DFT results

[DFT-r2SCAN] Sc2US4 in Cmcm: average volume per atom = 20.7 A^3/atom
[r2SCAN+rVV10] Zn2Ga2Te3 in I4_1/amd: E_f = -0.40 eV/atom
[r2SCAN+rVV10] ordered SrSe0.2S0.8 in C2/m: one-dimensional rms displacement of Sr atoms at 0 K = 0.042 Å, one-dimensional rms displacement of Se atoms at 0 K = 0.043 Å, one-dimensional rms displacement of S atoms at 0 K = 0.053 Å
[r2SCAN+rVV10] Ba2Pr2Bi3 in R-3m: exfoliation energy = 34.1 meV/Å^2, exfoliation energy per unit area without the van der Waals term = 27.1 meV/Å^2
[DFT-r2SCAN] Sr8RuIr3O16 in I-4: average Bader charge of Sr = 1.60 e, average Bader charge of Ru = 1.92 e, average Bader charge of Ir = 1.68 e, average Bader charge of O = -1.23 e
[AM05+SOC] RuRh2Al3 in P4/mmm: average volume per atom = 13.1 A^3/atom
[DFT-PBEsol] ZrZnGe2 in P4/nmm: E_f = -0.52 eV/atom
[r2SCAN+rVV10 shifted to the HSE06 gap] RbHgAuSe2 in P2/c: long-wavelength limit of the optical refractive index n_∞ = 2.48, electronic contribution to the dielectric constant = 6.13, n at 589 nm = 2.74, double refraction at long wavelengths = 0.130, birefringence at 589 nm = 0.246, photon energy at which the direct absorption coefficient reaches 1 μm⁻¹ = 2.57 eV
[r2SCAN+rVV10 with HSE06 band edges] orthorhombic BiInO3(100) on orthorhombic KO(110): valence band offset of the film with respect to the substrate = -0.834 eV
[r2SCAN+rVV10 with HSE06 band edges] P-3m1 SnSe2(0001) on P-3m1 Ge2Sb2Te5(0001): valence band offset of the film with respect to the substrate = -1.12 eV, conduction band offset of the film with respect to the substrate = -0.19 eV
[r2SCAN with HSE06 band edges] Na3BP2 in P2_1/c, silicon-on-boron substitution: unpaired-spin count for q = +1 = 0.00, unpaired-spin count for q = 0 = 1, unpaired-spin count for q = -1 = 0.00
[DFT-r2SCAN] Np2Be4AlSi3 in P-4m2: mean imaginary part of the interband dielectric function from 800 to 2500 nm = 31